Within DFT-r2SCAN, monoclinic SrMg3TiN4 (space group Cm) is found to have a mean onsite force constant of the strontium atoms of 91 N/m, a mean onsite force constant of the magnesium atoms of 183 N/m, a mean onsite force constant of the titanium atoms of 432 N/m and a mean onsite force constant of the nitrogen atoms of 214 N/m.
monoclinic C4H8Cl2CoO2 (space group C2/c) was studied in r2SCAN+rVV10, where its mean onsite force constant of the cobalt atoms equals 122 N/m, its mean onsite force constant of the hydrogen atoms equals 231 N/m, its mean onsite force constant of the carbon atoms equals 824 N/m, its mean onsite force constant of the oxygen atoms equals 454 N/m and its mean onsite force constant of the chlorine atoms equals 66 N/m.
Within r2SCAN+U, orthorhombic KNaMnO2 (space group Cccm) is found to have a mean onsite force constant of the potassium atoms of 38 N/m, a mean onsite force constant of the sodium atoms of 79 N/m, a mean onsite force constant of the manganese atoms of 172 N/m and a mean onsite force constant of the oxygen atoms of 123 N/m.
pyrochlore neodymium ruthenate was studied in DFT-r2SCAN, where its mean onsite force constant of the neodymium atoms equals 212 N/m, its mean onsite force constant of the ruthenium atoms equals 396 N/m and its mean onsite force constant of the oxygen atoms equals 183 N/m.
Within r2SCAN+U, SrNi2F6 (space group P-31m) is found to have a mean onsite force constant of the strontium atoms of 122 N/m, a mean onsite force constant of the nickel atoms of 246 N/m and a mean onsite force constant of the fluorine atoms of 110 N/m.
orthorhombic Rb2PtTe2 (space group Immm) was studied in r2SCAN+rVV10, where its mean onsite force constant of the rubidium atoms equals 28 N/m, its mean onsite force constant of the platinum atoms equals 162 N/m and its mean onsite force constant of the tellurium atoms equals 109 N/m.
rhombohedral zinc phosphorus trisulfide (space group R-3) was studied in r2SCAN+rVV10, where its mean onsite force constant of the zinc atoms equals 53 N/m, its mean onsite force constant of the phosphorus atoms equals 380 N/m and its mean onsite force constant of the sulfur atoms equals 155 N/m.
orthorhombic Mg2ZnO3 (space group Cmc21) was studied in DFT-r2SCAN, where its mean onsite force constant of the magnesium atoms equals 219 N/m, its mean onsite force constant of the zinc atoms equals 177 N/m and its mean onsite force constant of the oxygen atoms equals 211 N/m.
Within DFT-r2SCAN, triclinic Lu4Zr3O12 (space group P1) is found to have a mean onsite force constant of the lutetium atoms of 251 N/m, a mean onsite force constant of the zirconium atoms of 337 N/m and a mean onsite force constant of the oxygen atoms of 197 N/m.
Within r2SCAN+rVV10, orthorhombic Ba3GeS5 (space group Pnma) is found to have a mean onsite force constant of the barium atoms of 65 N/m, a mean onsite force constant of the germanium atoms of 294 N/m and a mean onsite force constant of the sulfur atoms of 106 N/m.
monoclinic GeSi2Se6 (space group C2/c) was studied in r2SCAN+rVV10, where its mean onsite force constant of the germanium atoms equals 203 N/m, its mean onsite force constant of the silicon atoms equals 238 N/m and its mean onsite force constant of the selenium atoms equals 134 N/m.
Within DFT-r2SCAN, ferroelectric strontium bismuth niobate is found to have a mean onsite force constant of the strontium atoms of 126 N/m, a mean onsite force constant of the bismuth atoms of 185 N/m, a mean onsite force constant of the niobium atoms of 483 N/m and a mean onsite force constant of the oxygen atoms of 183 N/m.
Within DFT-r2SCAN, monoclinic YScW2N6 (space group C2/c) is found to have a mean onsite force constant of the yttrium atoms of 190 N/m, a mean onsite force constant of the scandium atoms of 185 N/m, a mean onsite force constant of the tungsten atoms of 803 N/m and a mean onsite force constant of the nitrogen atoms of 292 N/m.
CaMn(BO3)2 (space group R-3) was studied in r2SCAN+U, where its mean onsite force constant of the calcium atoms equals 120 N/m, its mean onsite force constant of the manganese atoms equals 482 N/m, its mean onsite force constant of the boron atoms equals 595 N/m and its mean onsite force constant of the oxygen atoms equals 341 N/m.
LiRaYS3 (space group Cmcm) was studied in DFT-r2SCAN, where its mean onsite force constant of the lithium atoms equals 63 N/m, its mean onsite force constant of the radium atoms equals 63 N/m, its mean onsite force constant of the yttrium atoms equals 135 N/m and its mean onsite force constant of the sulfur atoms equals 92 N/m.
Within r2SCAN+rVV10, monoclinic BaV2F12 (space group C2) is found to have a mean onsite force constant of the barium atoms of 92 N/m, a mean onsite force constant of the vanadium atoms of 688 N/m and a mean onsite force constant of the fluorine atoms of 163 N/m.
Within r2SCAN+U, monoclinic CaNiRuO6 (space group C2) is found to have a mean onsite force constant of the calcium atoms of 90 N/m, a mean onsite force constant of the nickel atoms of 529 N/m, a mean onsite force constant of the ruthenium atoms of 495 N/m and a mean onsite force constant of the oxygen atoms of 210 N/m.
Within DFT-r2SCAN, orthorhombic Sr2PtH6 (space group Cmce) is found to have a mean onsite force constant of the strontium atoms of 85 N/m, a mean onsite force constant of the platinum atoms of 299 N/m and a mean onsite force constant of the hydrogen atoms of 71 N/m.
cubic MgIn2VF6 (space group Fm-3m) was studied in r2SCAN+U, where its mean onsite force constant of the magnesium atoms equals 161 N/m, its mean onsite force constant of the indium atoms equals 33 N/m, its mean onsite force constant of the vanadium atoms equals 214 N/m and its mean onsite force constant of the fluorine atoms equals 76 N/m.
Within DFT-r2SCAN, orthorhombic Na2CoSe2 (space group Ibam) is found to have a mean onsite force constant of the sodium atoms of 27 N/m, a mean onsite force constant of the cobalt atoms of 118 N/m and a mean onsite force constant of the selenium atoms of 89 N/m.
Within r2SCAN+rVV10, rhombohedral Na4La3CeS8 (space group R-3m) is found to have a mean onsite force constant of the sodium atoms of 29 N/m, a mean onsite force constant of the lanthanum atoms of 137 N/m, a mean onsite force constant of the cerium atoms of 135 N/m and a mean onsite force constant of the sulfur atoms of 83 N/m.
Within DFT-r2SCAN, tetragonal Ti3B2 (space group P4/mbm) is found to have a mean onsite force constant of the titanium atoms of 178 N/m and a mean onsite force constant of the boron atoms of 166 N/m.
Within DFT-r2SCAN, monoclinic BaCu2F7 (space group C2/c) is found to have a mean onsite force constant of the barium atoms of 76 N/m, a mean onsite force constant of the copper atoms of 296 N/m and a mean onsite force constant of the fluorine atoms of 101 N/m.
Within DFT-r2SCAN, tetragonal Yb2AlSi2 (space group P4/mbm) is found to have a mean onsite force constant of the ytterbium atoms of 113 N/m, a mean onsite force constant of the aluminum atoms of 71 N/m and a mean onsite force constant of the silicon atoms of 129 N/m.
Within DFT-r2SCAN, La3BiO3 (space group C2/m) is found to have a mean onsite force constant of the lanthanum atoms of 150 N/m, a mean onsite force constant of the bismuth atoms of 75 N/m and a mean onsite force constant of the oxygen atoms of 101 N/m.
Within DFT-r2SCAN, cubic CsAc3F10 (space group Fm-3m) is found to have a mean onsite force constant of the cesium atoms of 24 N/m, a mean onsite force constant of the actinium atoms of 224 N/m and a mean onsite force constant of the fluorine atoms of 67 N/m.
orthorhombic copper germanium sulfide (space group Imm2) was studied in DFT-r2SCAN, where its mean onsite force constant of the copper atoms equals 69 N/m, its mean onsite force constant of the germanium atoms equals 201 N/m and its mean onsite force constant of the sulfur atoms equals 151 N/m.
Within DFT-r2SCAN, monoclinic KHoP4O12 (space group C2/c) is found to have a mean onsite force constant of the potassium atoms of 32 N/m, a mean onsite force constant of the holmium atoms of 223 N/m, a mean onsite force constant of the phosphorus atoms of 1039 N/m and a mean onsite force constant of the oxygen atoms of 392 N/m.
rhombohedral Ba2NdSbO6 (space group R-3) was studied in DFT-r2SCAN, where its mean onsite force constant of the barium atoms equals 85 N/m, its mean onsite force constant of the neodymium atoms equals 256 N/m, its mean onsite force constant of the antimony atoms equals 572 N/m and its mean onsite force constant of the oxygen atoms equals 169 N/m.
Within DFT-r2SCAN, PrV2O6(IO3) (space group Pbcm) is found to have a mean onsite force constant of the praseodymium atoms of 181 N/m, a mean onsite force constant of the vanadium atoms of 672 N/m, a mean onsite force constant of the iodine atoms of 634 N/m and a mean onsite force constant of the oxygen atoms of 241 N/m.
Within DFT-r2SCAN, TaIrSi (space group F-43m) is found to have a mean onsite force constant of the tantalum atoms of 323 N/m, a mean onsite force constant of the iridium atoms of 313 N/m and a mean onsite force constant of the silicon atoms of 159 N/m.
tetragonal Ca4BiSbO (space group I4mm) was studied in r2SCAN+rVV10, where its mean onsite force constant of the calcium atoms equals 82 N/m, its mean onsite force constant of the bismuth atoms equals 80 N/m, its mean onsite force constant of the antimony atoms equals 86 N/m and its mean onsite force constant of the oxygen atoms equals 99 N/m.